Crystal, Space group, Method, Result, measured
epsilon-Cu₃Sn, "Pmmn, no. 59", "r²SCAN, quasi-harmonic to first order, at constant pressure, with the electrons' part, if any", heat capacity at constant pressure at 300 K by r2SCAN 101.2 J/(mol K), heat capacity 101 J/(mol K) (orthorhombic Cu3Ti type)
Ru₅IrGa₆, "Immm, no. 71", DFT-r2SCAN, energy above hull 5 meV/atom; cohesive energy 5.00 eV/atom; states at Fermi level 0.80 per eV per atom; unenhanced Sommerfeld coefficient 22.4 mJ/(mol K²); density 11.43 g/cm³; formation energy with spin-orbit coupling -0.363 eV/atom, -